DFT results

Compound & Space group & Case & Method & Remark & Result \\
\hline
AuGaS2 & Ibam & - & HSEsol & - & calculated E_g (direct) 1.54 eV; calculated fundamental gap including spin–orbit effects 1.41 eV; mass density 6.27 g/cm³; ΔE vs. competing phases -18 meV/atom \\
I-42d AgGaTe2(103) on P63/mmc MoS2(0001) & - & - & r²SCAN+rVV10 & - & work of separation W_sep 0.25 J/m^2; smallest cross-interface atomic separation 2.65 Å; interface dipole Δ 0.16 eV \\
Zr3Pd4Bi2Sb2 & I-42m & n-type carriers & r²SCAN + spin-orbit coupling & The undoped crystal's own electrons and holes change the coefficient by 10 μV/K or more up to 10¹⁸ per cm³ at 600 K and up to 10¹⁹ at 900 K, and the second set's often at heavier doping and lower temperature too. Those values hang on the gap, and on giving electrons and holes the same relaxation time. HSE06 gives these bands a gap of 0.78 eV & max. power factor/τ (T = 300 K) 13 ×10¹⁰ W/(m K² s); max. power factor/τ (T = 600 K) 38 ×10¹⁰ W/(m K² s); max. power factor/τ (T = 900 K) 62 ×10¹⁰ W/(m K² s) \\
(100) TaCoP surface & Pnma & Co termination above P & r²SCAN & - & workfunction 4.61 eV \\
BiCu2Te3 & Cc & - & r²SCAN+rVV10 & - & Bader volume averaged over Bi sites 32.0 Å³; Bader volume averaged over Cu sites 16.6 Å³; Bader volume averaged over Te sites 36.1 Å³ \\
tetragonal AlGaAs2 (112) [zincblende (110)]/hexagonal Al5C3N (0001) junction & - & - & r²SCAN+rVV10 & - & work of separation W_sep 0.47 J/m^2; smallest cross-interface atomic separation 2.09 Å; interface dipole Δ 0.67 eV \\
Hf2TiSiO8 & Cmm2 & - & BEEF-vdW & - & calculated bandgap 2.11 eV \\
La3MgO & Pm-3m & - & r²SCAN+rVV10 & - & σ_abs/V for a small spherical nanoparticle in water at λ = 400–700 nm 26 μm²/μm³; σ_abs/V for a small spherical nanoparticle in water at λ = 700–1350 nm 5.8 μm²/μm³ \\
Am3SbO7 & P-1 & - & r²SCAN & - & Bader volume averaged over Am sites 17.7 Å³; Bader volume averaged over Sb sites 9.4 Å³; Bader volume averaged over O sites 13.5 Å³ \\
NbAu6Ag & C2/m & -3.6% [001] uniaxial strain & r²SCAN & - & a-axis length 9.120 Å; length of lattice vector b 4.209 Å; c 8.054 Å; mass density 16.52 g/cm³; mean nearest-neighbour distance 2.845 Å; shortest Ag–neighbor distance in the first coordination shell 2.871 Å \\
(100) KCaClBr2 surface & Cmcm & film 8.4 angstroms in thickness & HSE06 & - & surface EA 2.06 eV \\
LaYCuAg & P4mm & - & r²SCAN & - & E_form -0.23 eV/atom \\
cubic boron arsenide & F-43m & - & HSE06 with spin-orbit coupling where it matters, averaged at 300 K, over all directions & - & average effective mass of holes with the HSE06 hybrid functional 0.33 m₀ \\
Ba3V2S8 & R-3m & electrons & r²SCAN + spin-orbit coupling & The undoped crystal's own electrons and holes change the coefficient by 10 μV/K or more up to 10¹⁸ per cm³ at 900 K, and the second set's often at heavier doping and lower temperature too. Those values hang on the gap, and on giving electrons and holes the same relaxation time. r2SCAN usually makes a gap too narrow. HSE06 gives these bands a gap of 2.12 eV & 600 K Seebeck coefficient when doped to 1e+18 carriers per cubic centimeter -743 μV K⁻¹; 600 K Seebeck coefficient when doped to 1e+19 carriers per cubic centimeter -545 μV K⁻¹; 600 K Seebeck coefficient when doped to 1e+20 carriers per cubic centimeter -346 μV K⁻¹; 600 K Seebeck coefficient when doped to 1e+21 carriers per cubic centimeter -146 μV K⁻¹ \\
Cu2ZnSiSe2S2 & C2 & substitutional fluorine on the selenium site (F_Se) & r²SCAN with HSE06 band edges & - & transition level ε(+/-) measured from the VBM 1.63 eV; transition level ε(+/-) measured down from the CBM 0.43 eV \\
tungstenite (tungsten disulphide) & P63/mmc & pair made of substitutional oxygen on the sulfur site and the sulfur vacancy (O_S–V_S) & HSE06 & - & association energy (O_S[0] + V_S[0] -> (O_S-V_S)[0], positive if bound) 0.04 eV; association energy (O_S[0] + V_S[-] -> (O_S-V_S)[-], positive if bound) 0.05 eV \\
Cs2PdWSe4 & Fddd & - & r²SCAN+rVV10 & - & Se 4p orbital occupancy per atom 4.6; VBM-referenced center of mass of the occupied Se 4p partial DOS -3.10 eV \\
cubic TiC (100)/orthorhombic PtSi (100) junction & - & - & r²SCAN+rVV10 & - & work of separation W_sep 2.55 J/m^2; smallest cross-interface atomic separation 1.84 Å; work function of TiC minus that of PtSi -0.571 eV \\
Na2CaZnBi2 & Pmc21 & - & HSE06 & - & calculated bandgap 0.00 eV \\
C3H3CsN2O3S & P21/c & - & r²SCAN+rVV10 & - & bulk elastic modulus 20 GPa \\
CsTiSe2 & C2/c & - & PBE0 & - & volume per atom 36.5 Å3/atom \\
Ca4Pd2Au3 & P-3m1 & - & r²SCAN & - & worst-axis resistivity scaling figure of merit ρ_0 × λ 22.8 ×10⁻¹⁶ Ω m² \\
K2BeSi4O10 & P21/c & - & r²SCAN & - & formation energy relative to the convex hull 0.0 meV/atom; E_coh 6.00 eV/atom; mass density 2.56 g/cm³ \\
Mg2AuIn8 & P4/mmm & - & r²SCAN & - & volume per atom 24.2 Å3/atom \\
Ga2TeSe2 & I41md & - & r²SCAN + spin-orbit coupling & - & undoped Seebeck coefficient at 900 K -689 μV K⁻¹ \\
Sr3PBr3 & Pm-3m & - & PET-OMAD-S+D3(BJ) (machine-learned potential) & - & lowest ω_opt(Γ) (< 0 if imaginary) 20.86 cm-1 \\
Au (111) in contact with AlN (11−20) & - & - & r²SCAN+rVV10 & this method failed its lab check & work of separation W_sep 1.44 J/m^2; work of adhesion (capped at twice the metal surface energy) 1.44 J/m^2; θ_c 80 ° \\
Ca2Ga2Se2S3 & P-3m1 & n-type carriers & r²SCAN + spin-orbit coupling & - & 900 K Seebeck coefficient when doped to 1e+18 carriers per cubic centimeter -446 μV K⁻¹; 900 K Seebeck coefficient when doped to 1e+19 carriers per cubic centimeter -252 μV K⁻¹; 900 K Seebeck coefficient when doped to 1e+20 carriers per cubic centimeter -84 μV K⁻¹ \\
BiAuS2 & P1 & - & r²SCAN+rVV10 shifted to the HSE06 gap & - & calculated blueshift of the absorption onset from the bandgap 0.49 eV; E_onset (direct absorption, α = 10/μm) 2.29 eV; direct absorption coefficient at 589 nm 3.2 per μm; ideal solar cell efficiency for a 0.5 μm thick absorber with direct absorption only 16.5 % \\
CuNi2Te2 & Pmm2 & - & r²SCAN+rVV10 & - & net spin moment 0.00 Bohr magnetons per atom \\
(011) K2Cu5Te5 surface & Cmcm & - & r²SCAN & - & surface energy 0.25 J/m^2 \\
Ti5VMn6 & Immm & - & r²SCAN + spin-orbit coupling & - & MAE/V 0.028 MJ/m³; MAE 0.0041 meV per magnetic atom; anisotropy field 0.21 T; dimensionless magnetic hardness (κ) 0.55; theoretical (BH)_max 23 kJ/m³; spin magnetisation 0.34 T \\